Computed values

## Fe4Ni5Ge3 in P4/mmm
r2SCAN results
cell volume V (12 atoms): 138.5 Å³

## NaZr$_{2}$BiTe$_{2}$ in R$\bar{3}$m
PBEsol results
cell volume V (hexagonal axes, 18 atoms): 489.6 Å³

## Hf2Nb7 in C2/m
HSE06 results
cell volume V (Z = 2): 339.0 Å³

## Li$_{4}$Cr$_{2}$Ti$_{3}$V$_{3}$O$_{16}$ in P1
r2SCAN+U results
cell volume V (28 atoms): 288.4 Å³